Within r2SCAN, YAgOTe (P4/nmm, #129) is found to have an E_hull of 36 meV atom⁻¹, a cohesive energy of the solid of 5.06 eV atom⁻¹, a density of 6.92 g/cc and a formation energy E_f calculated with spin–orbit coupling (SOC) of -2.032 eV atom⁻¹. LaPdGa₆ (P4/mmm, #123) was studied in r2SCAN, where its upper limit of the phonon spectrum equals 263 cm^-1, its average phonon frequency ⟨ω⟩ equals 138 cm^-1, its Debye temperature ΘD based on the mean phonon frequency ⟨ω⟩ equals 266 K, its width of the largest phonon bandgap equals 35 cm^-1, its zero-point energy (ZPE) equals 25.7 meV atom⁻¹ and its specific heat capacity at constant volume cV (T = 298 K) equals 0.288 J/(g K). MnCo₂As (I4̄m2, #119) was studied in r2SCAN, where its net magnetic moment μ equals 1.82 Bohr magnetons per atom. Within r2SCAN+rVV10, YScTe2 (P-3m1) is found to have an orbital-resolved DOS at EF for Y 4d (eV⁻¹ per Y atom) of 0.89, an orbital-resolved DOS at EF for Sc 3d (eV⁻¹ per Sc atom) of 1.31, an orbital-resolved DOS at EF for Te 5s (eV⁻¹ per Te atom) of 0.004 and an orbital-resolved DOS at EF for Te 5p (eV⁻¹ per Te atom) of 0.043. Sc₅GeTe₄ (I4/m, #87) was studied in HSE06 (remark: doubtful: it includes the strain energy of another functional's geometry), where its ΔEf equals -1.26 eV atom⁻¹. An atomically thin sheet of CaOCl was studied in PBEsol, where its calculated largest gap near EF equals 2.951 eV and its calculated HOMO-LUMO gap equals 2.951 eV. The (100) face of beta-pentalithium aluminate was studied in r2SCAN, where its surface energy per unit area equals 1.11 J/m². Within r2SCAN+rVV10, Na₂Tl₃AgCl₆ (C2/m, #12) is found to have a calculated energy gap of 2.72 eV.